DFT results

Ti11Fe25Ge12 [P4/mmm] by r²SCAN -> heat of formation -0.25 eV atom⁻¹
Pt₃BaSi₂ [P6/mmm] by HSE06 (remark: doubtful: it includes the strain energy of another functional's geometry) -> heat of formation -0.87 eV atom⁻¹
Ni₂CoMgC [P4/mmm] by PBEsol -> heat of formation -0.16 eV atom⁻¹
CuPdCeGe₂ [I-4m2] by r²SCAN -> heat of formation -0.70 eV atom⁻¹
Fe₄O₅ [Cmcm] by LAK -> heat of formation -1.63 eV atom⁻¹
SnRhHo [P-62m] by r²SCAN -> heat of formation -0.98 eV atom⁻¹
CuAt2O6 [P21] by r²SCAN+U -> heat of formation -0.53 eV atom⁻¹
FeMgSr₂O₆ [Fm-3m] by r²SCAN+U -> heat of formation -2.33 eV atom⁻¹
GaMn₂Mo [Fm-3m] by r²SCAN (remark: doubtful) -> heat of formation -0.08 eV atom⁻¹
Bi₂MgSrCs₂ [P-4m2] by MS-B86bl -> heat of formation -0.57 eV atom⁻¹
CuPtNb₆ [Pm-3] by r²SCAN -> heat of formation -0.21 eV atom⁻¹
Bi3As [R3m] by r²SCAN+rVV10 -> heat of formation 0.01 eV atom⁻¹
PdNa₂Cl₆ [R-3] by HSE06+D3(BJ) -> heat of formation -1.19 eV atom⁻¹
AlPd₁₄Mg [P4/mmm] by r²SCAN -> heat of formation -0.29 eV atom⁻¹
VNbSi₂As₂ [P4mm] by r²SCAN -> heat of formation -0.54 eV atom⁻¹
ZnY₂Sb [Amm2] by HSE06 (remark: doubtful: it includes the strain energy of another functional's geometry) -> heat of formation -0.87 eV atom⁻¹